Simulation summary

r2SCAN+SOC run on Ca₂Cu(PO₄)₂ [P1̄, #2] finished: magnetic anisotropy energy = 0.0083 meV per magnetic atom, spin magnetisation = 0.07 T
r2SCAN+SOC run on SrYMg₂Ni₈ [R3m, #160] finished: magnetic anisotropy energy = 0.0002 meV per magnetic atom, spin magnetisation = 0.13 T
r2SCAN+SOC run on Zr₂Mn₃Ir [R3̄m, #166] finished: magnetic anisotropy energy = 0.80 meV per magnetic atom, magnetic anisotropy field = 34 T, magnetic hardness parameter = 7.70, bound on the energy product = 17 kJ/m³, spin magnetisation = 0.29 T